Computed values

## KRhSe2 in P-3m1
r2SCAN results
cell volume: 92.49 Å³
number of formula units Z: 1

## Sr3CuSb2O9 in C2/m
r2SCAN results
cell volume (30 atoms): 383.7 Å³

## ZnTiNb2O8 in P2
r2SCAN results
cell volume (Z = 1): 132.2 Å³

## PdTaF6 in C2/m
r2SCAN+rVV10 results
cell volume (Z = 2): 228.4 Å³
volume per atom: 14.27 Å³

## Li3Ca4Y2Al9 in R-3m
r2SCAN results
cell volume (hexagonal axes): 1148 Å³
number of formula units Z: 3

## fluoroperovskite caesium calcium fluoride
PBE results
cell volume: 96.31 Å³
number of atoms in the cell: 5
volume per atom: 19.26 Å³

## MgTiCo2 in Fm-3m
r2SCAN results
cell volume (Z = 4): 211.2 Å³
volume per atom: 13.20 Å³

## Ca3Cr2O8 in R-3c
r2SCAN results
cell volume (hexagonal axes, 234 atoms): 3075 Å³
volume per atom: 13.14 Å³

## Y2AuO4 in I4/mmm
SevenNet-l3i5 (machine-learned potential) results
cell volume: 196.2 Å³
number of formula units Z: 2
volume per atom: 14.01 Å³

## Cd2HgS2Se in P3m1
MACE-MPA-0 (machine-learned potential) results
cell volume (Z = 1): 167.2 Å³

## LaYSe3 in Fdd2
r2SCAN+D3(BJ) results
cell volume: 2521 Å³
number of formula units Z: 16
volume per atom: 31.51 Å³

## Hf2CoNi3Si4 in C222
PBEsol results
cell volume (Z = 2): 265.0 Å³
volume per atom: 13.25 Å³

## K2SrCdBi2 in P-4m2
r2SCAN results
cell volume: 232.2 Å³
number of atoms in the cell: 6

## ZB indium monophosphide
HSE06+D3 results
cell volume: 198.2 Å³
number of atoms in the cell: 8
volume per atom: 24.78 Å³

## SrCaMgBiSb in Cmc21
r2SCAN results
cell volume (20 atoms): 646.0 Å³

## Ti4RuNiAl6 in Imm2
PBEsol results
cell volume: 353.3 Å³
number of atoms in the cell: 24

## Mg3S2Se in Immm
MACE-MPA-0 (machine-learned potential) results
cell volume (Z = 2): 224.9 Å³

## Co2VSi2 in I4/mmm
HSE06 results
cell volume (10 atoms): 119.1 Å³
volume per atom: 11.91 Å³

## TaPd2Se4 in Pmc21
r2SCAN+rVV10 results
cell volume: 599.2 Å³
number of formula units Z: 4
volume per atom: 21.40 Å³

## PuAm2O6 in P-3m1
r2SCAN+U results
cell volume: 117.5 Å³
number of formula units Z: 1

## Li2MgHg in P4/mmm
AM05 results
cell volume: 74.28 Å³
number of formula units Z: 1

## Li2SrSnTe2Se2 in Fmm2
PET-OMat-S (machine-learned potential) results
cell volume (Z = 4): 936.7 Å³
volume per atom: 29.27 Å³

## TlGaTe2 (thallium gallium ditelluride) in Pnma
r2SCAN results
cell volume: 540.2 Å³
number of atoms in the cell: 16

## MgVI4 in R-3m
LDA results
cell volume (hexagonal axes): 542.3 Å³
number of formula units Z: 3